Computed values

When Ti6N2O in P-31m is calculated with r²SCAN, the cell volume (Z = 1) is 110.3 Å³ and the volume per atom is 12.25 Å³.
We ran r²SCAN on hexagonal intermetallic TiAgGa2 in No. 187 and found that its volume of the conventional unit cell (Z = 1) is 65.41 Å³.
We ran r²SCAN on triclinic cadmium magnesium zinc sulfide (Cd2Mg3ZnS6) in No. 1 and found that its volume of the unit cell (12 atoms) is 275.6 Å³.
We ran PBEsol on monoclinic gallium aluminum phosphide (GaAl4P5) in No. 8 and found that its conventional cell volume is 408.0 Å³ and its number of atoms in the cell is 20.
When Sc2Au2CuZnAl2 in P-4m2 is calculated with PBEsol, the unit cell volume (Z = 1) is 129.5 Å³.
We ran PBEsol on tetragonal AgZnSiO5B in No. 82 and found that its unit cell volume (72 atoms) is 1094 Å³.
When trigonal hafnium cobalt phosphide (HfCo2P2) in No. 164 is calculated with PBEsol, the unit-cell volume (Z = 1) is 67.38 Å³ and the volume per atom is 13.48 Å³.
When TaPO5 in P4/nmm is calculated with r²SCAN, the conventional cell volume is 166.5 Å³ and the number of atoms in the cell is 14.
We ran SevenNet-0+D3(BJ) (machine-learned potential) on orthorhombic Ca2Si and found that its volume of the conventional unit cell is 315.3 Å³, its number of atoms in the cell is 12 and its volume per atom is 26.27 Å³.
We ran PBEsol on monoclinic intermetallic SrY2Ni4Ga2 in No. 12 and found that its volume of the unit cell (18 atoms) is 325.4 Å³ and its volume per atom is 18.08 Å³.
We ran r²SCAN on tetragonal intermetallic Mn3FeAl4 in No. 123 (remark: doubtful: it relaxed to a cell whose proportions differ from the given one's by over 8%) and found that its volume of the unit cell is 104.4 Å³, its number of atoms in the cell is 8 and its volume per atom is 13.05 Å³.
When monoclinic NbOSBr in No. 12 is calculated with r2SCAN+rVV10, the cell volume V is 340.0 Å³ and the number of formula units Z is 4.
We ran r²SCAN on triclinic K5Mo3O12H in No. 2 and found that its volume of the unit cell is 709.8 Å³ and its number of atoms in the cell is 42.
We ran r2SCAN+U on tetragonal MnAs2O6 in No. 136 and found that its unit-cell volume (18 atoms) is 178.7 Å³.
When monoclinic magnesium zinc cadmium oxide (MgZnCdO3) in No. 8 is calculated with PBEsol, the volume of the conventional unit cell is 316.7 Å³ and the number of atoms in the cell is 24.
We ran r²SCAN on orthorhombic niobium palladium germanide (Nb2Pd8Ge) in No. 71 and found that its cell volume V is 345.0 Å³, its number of formula units Z is 2 and its volume per atom is 15.68 Å³.
When tetragonal InAgAt4 in No. 82 is calculated with PBEsol, the unit cell volume is 508.7 Å³ and the number of atoms in the cell is 12.
We ran PBE on hafnium zirconium oxide (HfZrO4) in No. 88 and found that its unit cell volume is 275.3 Å³, its number of atoms in the cell is 24 and its volume per atom is 11.47 Å³.
We ran rigid-ion Morse (force field) on SnSiO4 in F-43m and found that its volume of the unit cell is 540.8 Å³ and its number of formula units Z is 4.
When diamond cubic Si in No. 227 is calculated with GFN1-xTB (tight binding), the conventional cell volume (8 atoms) is 175.9 Å³ and the volume per atom is 21.98 Å³.
When orthorhombic PbGe2Si5 in No. 25 is calculated with GFN1-xTB (tight binding), the conventional cell volume (8 atoms) is 197.9 Å³ and the volume per atom is 24.74 Å³.
We ran PBEsol on rhombohedral SrSiH6 in No. 166 and found that its conventional cell volume (hexagonal axes) is 225.2 Å³ and its number of formula units Z is 3.
We ran EAM (force field) on orthorhombic intermetallic TiAl4 in No. 71 (remark: doubtful: it relaxed to a cell whose proportions differ from the given one's by over 8%) and found that its cell volume V (10 atoms) is 170.0 Å³ and its volume per atom is 17.00 Å³.
We ran HSE06+D3 on tetragonal ZnCuAgGeTe4 in No. 82 and found that its unit-cell volume is 441.0 Å³ and its number of formula units Z is 2.
We ran MACE-MPA-0 (machine-learned potential) on trigonal calcium gold selenide (CaAu2Se2) in No. 164 and found that its volume of the unit cell (Z = 1) is 122.8 Å³.
When tetragonal yttrium iridium iron boride (YIrFeB2) in No. 119 is calculated with r2SCAN+rVV10, the conventional cell volume is 131.7 Å³ and the number of atoms in the cell is 10.
We ran revPBE on orthorhombic barium cobalt fluoride (BaCoF4) in No. 36 and found that its unit cell volume (Z = 4) is 391.2 Å³.
When orthorhombic magnesium indium silicide (Mg5In2Si2) in No. 64 is calculated with r²SCAN, the cell volume V (36 atoms) is 761.8 Å³ and the volume per atom is 21.16 Å³.
We ran r²SCAN on orthorhombic intermetallic RuBe4 in No. 63 and found that its unit cell volume is 181.6 Å³ and its number of atoms in the cell is 20.
When trigonal Mg6S3SeTe2 in No. 156 is calculated with PBE, the volume of the unit cell (12 atoms) is 325.8 Å³ and the volume per atom is 27.15 Å³.
When MgPd2O3 in Immm is calculated with PBEsol, the unit cell volume is 127.0 Å³ and the number of formula units Z is 2.
We ran revTPSS on HfTiAsB in P63mc and found that its unit cell volume (Z = 2) is 121.6 Å³ and its volume per atom is 15.20 Å³.